We ran r²SCAN on Mg3ZnS3Te in No. 6 and found that its hole mass (harmonic mean over directions) is 0.416 m_e. We ran HSE06 on LuScO3 in R3c (remark: doubtful) and found that its hole mass (harmonic mean over directions) is 1.288 m_e. We ran r²SCAN on Cd3Hg3Se2Te4 in Cm (remark: doubtful: the gap is so narrow that the bands may be inverted) and found that its hole mass (harmonic mean over directions) is 0.074 m_e. We ran r²SCAN on C3H5N9 in No. 2 and found that its hole mass (harmonic mean over directions) is 5.526 m_e. We ran LDA on ordered Mg0.5Cd0.5Cl in No. 12 and found that its hole mass (harmonic mean over directions) is 0.359 m_e. When Ba2AlGaSn2H2 in No. 156 (+2.25% axial strain in the [0001] direction) is calculated with GLLB-SC, the hole mass (harmonic mean over directions) is 0.101 m_e. We ran r²SCAN on Pb3Ta2O8 in No. 166 and found that its hole mass (harmonic mean over directions) is 0.976 m_e. When PbZn3SSe3 in No. 25 (+0.5% axial strain in the [010] direction) is calculated with GLLB-SC (remark: doubtful), the hole mass (harmonic mean over directions) is 0.743 m_e. When Ba2ScO3F in No. 129 is calculated with r2SCAN+D3(BJ)-ATM, the hole mass (harmonic mean over directions) is 2.048 m_e. We ran LAK on Na2Mg2SbP in P4/nmm (2 + 2 superlattice) and found that its hole mass (harmonic mean over directions) is 0.466 m_e. We ran TPSS on HfS2 in Pca21 and found that its hole mass (harmonic mean over directions) is 0.374 m_e. When CsRbSr2Sb2 in No. 99 is calculated with PBEsol+D3(BJ), the hole mass (harmonic mean over directions) is 0.763 m_e. We ran r²SCAN on IrAsS in No. 29 (remark: doubtful) and found that its hole mass (harmonic mean over directions) is 0.611 m_e. We ran r²SCAN on RbPbI3 in I4/mcm and found that its hole mass (harmonic mean over directions) is 0.246 m_e. When Mg2TiS4 in P-3m1 is calculated with GLLB-SC, the hole mass (harmonic mean over directions) is 1.064 m_e. We ran HLE17 on BeCu2SiTe4 in No. 82 and found that its hole mass (harmonic mean over directions) is 0.308 m_e. When Cd2ZnHgTe4 in No. 25 is calculated with r²SCAN, the hole mass (harmonic mean over directions) is 0.166 m_e. When PbMgZn2Se2Te2 in No. 8 is calculated with r²SCAN, the hole mass (harmonic mean over directions) is 1.039 m_e, the shear modulus (Hill average) is 14.26 GPa, the Young's modulus (Hill average) is 36.91 GPa, the Poisson's ratio (Hill average) is 0.294 and the longitudinal speed of sound in a polycrystal is 2.891 km/s. When PtSi2O4 in No. 14 is calculated with rev-vdW-DF2, the hole mass (harmonic mean over directions) is 0.633 m_e and the median energy of the optical transitions is 5.932 eV. When C11H17NO3 in No. 1 (+1.5% axial strain in the [001] direction) is calculated with HSE06+D3(BJ) (remark: doubtful), the hole mass (harmonic mean over directions) is 6.025 m_e. When Zn2Ga3AlO8 in R-3m (+3.6% shear strain between [1-100] and [0001]) is calculated with LDA (remark: doubtful), the hole mass (harmonic mean over directions) is 1.900 m_e. When perovskite KTO is calculated with HSE06 (remark: doubtful), the hole mass (harmonic mean over directions) is 1.397 m_e. When Li2SnGeO4 in No. 8 is calculated with SCAN+rVV10 (remark: doubtful), the hole mass (harmonic mean over directions) is 1.232 m_e. When HgCoC4N4Se4 in No. 82 (+1.6% biaxial strain parallel to (001), zero out-of-plane strain) is calculated with r²SCAN (remark: doubtful: it relaxed to a cell whose proportions differ from the given one's by over 8%), the hole mass (harmonic mean over directions) is 2.679 m_e, the largest spin moment on one atom is 2.486 μB, the energy relative to the unstrained cell is 1.040 meV/atom and the mean in-plane stress, positive in tension is 0.445 GPa.